{"formula": "γ-manganese selenide", "xc": "DFT (r2SCAN)", "average QTAIM atomic volume of Mn [Å^3]": 15.3, "average QTAIM atomic volume of Se [Å^3]": 34.8}
{"formula": "TiOS", "sg": "P21/m, monoclinic", "xc": "r2SCAN+rVV10", "average QTAIM atomic volume of Ti [Å^3]": 7.9, "average QTAIM atomic volume of O [Å^3]": 13.8, "average QTAIM atomic volume of S [Å^3]": 27.6}